- LiTl3U2S6 (space group C2/m): r²SCAN+rVV10 density of states at the Fermi energy 0.18 per eV per atom
- V2Li5N5 (space group #12): r²SCAN shifted to the HSE06 gap refractive index n (λ → ∞) 2.62, high-frequency relative permittivity 6.86, refractive index at 589 nm 2.89, long-wavelength Δn 0.385, birefringence at 589 nm 0.517, lowest photon energy with direct absorption coefficient α_dir ≥ 1 μm⁻¹ 2.73 eV
- CuCaSrO3 (space group #12), at 600 K: DFT-r2SCAN frequency ω at which the normalized cumulative κ_L of 100 nm grains reaches 50% 93 1/cm, frequency ω at which the normalized cumulative κ_L of 100 nm grains reaches 90% 299 1/cm
- Cu6InGe (space group Pmm2): r²SCAN+rVV10 calculated band gap 0.00 eV
- HfBa2O4 (space group #139): DFT-r2SCAN STH binding energy 0.45 eV, hole polaron level above the VBM 1.39 eV
- Ru2NbTi (space group #225): DFT-r2SCAN density 9.42 g/cc, E_coh 6.46 eV per atom, DOS(E_F) 0.838 per eV per atom
- FeLiCsS2 (space group #67), spins parallel: DFT-r2SCAN maximum local spin moment 3.362 μB
- ZnErCsTe3 (space group #63), on the r2SCAN+rVV10 structure: DD-r²SCANH (remark: 4f levels left out) calculated band gap 2.54 eV [expt.: band gap 2.12 eV (approximate value)]
- crystalline MoNbN2/a-Al2O3 gate stack, with 7 O/nm² at the interface: r²SCAN with HSE06 band edges (remark: a learned potential made the glass; doubtful) Φ_Bp 2.503 eV
- Al7Ag2Yb3 (space group #166): DFT-r2SCAN formation energy from the elements -0.42 eV per atom
- AgGdCaF6 (space group #174): DFT-HSE06 calculated band gap 5.56 eV
- SnNiLi2O4 (space group #91): r²SCAN+U density 5.42 g/cc, formation energy ΔE_cp relative to the most competing phases 6 meV per atom
- ZnCd2MgTe4 (space group #82): r²SCAN with the gap of HSE06, with independent particles imaginary part of the film's refractive index at 193 nm 2.09, index of refraction of the film at 193 nm 2.05
- CaLuIO6 (space group P-31c): DFT-HSE06 calculated minimum direct band gap 4.66 eV, calculated band gap including spin-orbit coupling 4.57 eV, calculated smallest direct gap including spin–orbit coupling (SOC) 4.65 eV
- AgRhLa (space group #63): DFT-r2SCAN silver electric field gradient (V_zz) -3.29 ×10²¹ V/m², EFG asymmetry parameter η at the Ag site 0.06
- Ni2Pt2Co3Fe3 (space group #99), (110) facet, 3.9 Å film: DFT-HSE06 (remark: doubtful: it includes the strain energy of another functional's geometry) E_surf 2.17 J/m²